Computed values

compound, space group, functional, width of the hyperbolic frequency range [eV], average interband dielectric loss factor ε″ over the 800–2500 nm band
tetragonal CeRhSi3, "I4mm, No. 107", DFT-r2SCAN, 0.00, 37
tetragonal Y2Rh4SnGe3, "P-4m2, No. 115", DFT-r2SCAN, 0.00, 36
BaZnSn4, Cmcm, DFT-r2SCAN, 0.00, 41
monoclinic SrZnC, "C2/m, No. 12", DFT-r2SCAN, 0.64, 8.9
tetragonal CoNi2AgN, "P4/mmm, No. 123", DFT-r2SCAN, 0.00, 27
hexagonal Y3Mg3Ir2Cu, "P-62m, No. 189", DFT-r2SCAN, 0.00, 44
Ni6Zn5Ga, P2/m, DFT-r2SCAN, 0.00, 19
orthorhombic indium metal, "Cmce, No. 64", DFT-r2SCAN, 0.00, 41
hexagonal ZnGa11, "P6/mmm, No. 191", DFT-r2SCAN, 0.00, 101
orthorhombic Ba3Ag3Zn8, "Immm, No. 71", DFT-r2SCAN, 0.00, 31
Sc4GeN3, P63/mmc, DFT-r2SCAN, 0.00, 25
orthorhombic Ca3Pt, "Cmcm, No. 63", r2SCAN+rVV10, 0.00, 32